First-principles data

Calculations on rhombohedral As1 Bi3 O7 (space group R3m) with r2SCAN (remark: signs depend on the cell's orientation) yield a second-harmonic coefficient (d33) of -6.84 pm/V, a second-harmonic coefficient (d22) of -4.88 pm/V and a second-harmonic coefficient (d31) of -4.37 pm/V. Calculations on monoclinic Hf1 O7 Si2 Sn1 (space group C2) with r2SCAN (remark: signs depend on the cell's orientation) yield a second-harmonic coefficient (d22) of 3.91 pm/V, a second-harmonic coefficient (d14) of -1.07 pm/V, a second-harmonic coefficient (d23) of 1.05 pm/V and a second-harmonic coefficient (d16) of -0.38 pm/V.